Computed values

K2CaAtO6 (Fm-3m, No. 225) by r2SCAN -> total spin moment per formula unit 1.0 μB
InS (I4/mcm) by HSE06 -> total spin moment per formula unit 0.00 μB
(PBr4)(IBr2) (P-421m, No. 113) by r2SCAN+D4 -> total spin moment per formula unit 0.00 μB
cobalt silicide Co9Si4 (I4/mcm, No. 140) by r2SCAN (remark: the magnetic order is undecided) -> total spin moment per formula unit 9.24 μB
SrB2O3F2 (P31m, No. 157) by PBE -> total spin moment per formula unit 0.00 μB
scandium hafnium nitride Sc5Hf3N8 (R-3m, No. 166) by r2SCAN -> total spin moment per formula unit 0.00 μB
La5PSe4 (R-3m) by r2SCAN+rVV10 -> total spin moment per formula unit 0.00 μB
Mo2CH (R-3m, No. 166) by r2SCAN -> total spin moment per formula unit 0.00 μB
zirconium telluride Zr3Te2 (I4/mmm, No. 139) by r2SCAN+rVV10 -> total spin moment per formula unit 0.00 μB
Y2O2S (P63/mmc, No. 194) by r2SCAN -> total spin moment per formula unit 0.00 μB
cesium carbide Cs5C8 (R-3m, No. 166) by r2SCAN+rVV10 -> total spin moment per formula unit 0.60 μB
spinel Cu2GeO4 by r2SCAN -> total spin moment per formula unit 0.00 μB